Crystal & Space group & Case & Theory & Result \\
\hline
corundum-type indium sesquioxide & - & -1.5% biaxial strain parallel to (11-20) & r²SCAN & strain energy 4.705 meV per atom; mean biaxial stress (tension positive) -4.009 GPa \\
MgCdSn2P2As2 & P1 & +3% uniaxial strain along [100], other dimensions held & PBEsol & strain energy 5.732 meV per atom; uniaxial stress (tension positive) 2.307 GPa \\
TiPt2Al & P4/mmm, No. 123 & -2% biaxial strain parallel to (001) & PET-MAD-S 1.6 (machine-learned potential) & strain energy 11.04 meV per atom; mean biaxial stress (tension positive) -6.192 GPa \\
beta-tellurium(VI) oxide & - & -1.6% biaxial strain parallel to (10-10) & rMS-RPBEl & strain energy 5.677 meV per atom; mean biaxial stress (tension positive) -4.300 GPa \\
chalcopyrite cadmium tin diarsenide & I-42d, No. 122 & +3% biaxial strain parallel to (001) & AM05 & strain energy 9.422 meV per atom; mean biaxial stress (tension positive) 1.864 GPa \\
ilmenite-type ZnGeO3 & R-3 & -1.2% biaxial strain in the (0001) plane & rigid-ion Morse (force field) & strain energy 4.375 meV per atom; mean biaxial stress (tension positive) -6.107 GPa \\
C15 ZrCo2 & Fd-3m, No. 227 & +1.5% biaxial strain parallel to (001) & MACE-MPA-0 (machine-learned potential) & strain energy 3.112 meV per atom; mean biaxial stress (tension positive) 2.299 GPa \\
RbKCl2F12 & R-3, No. 148 & +2% biaxial strain parallel to (11-20), zero out-of-plane strain & PET-OMat-S (machine-learned potential) & strain energy 1.229 meV per atom; mean biaxial stress (tension positive) 0.590 GPa \\
NiSi2 & Fm-3m & +0.75% biaxial strain in the (110) plane & MACE-MPA-0 (machine-learned potential) & strain energy 1.010 meV per atom; mean biaxial stress (tension positive) 1.575 GPa \\
Zn2LaBiO6 & R-3 & +1.8% shear strain between [11-20] and [1-100] & r²SCAN & strain energy 0.843 meV per atom; σ_shear 1.049 GPa \\
GaAlAsSb & Pmc21, No. 26 & -0.5% biaxial strain parallel to (100) & r²SCAN & strain energy 0.564 meV per atom; mean biaxial stress (tension positive) -0.699 GPa \\
CrB-type NbB & Cmcm & +2% uniaxial strain along [100], other dimensions held & PET-OMAD-S (machine-learned potential) & strain energy 5.582 meV per atom; uniaxial stress (tension positive) 7.992 GPa \\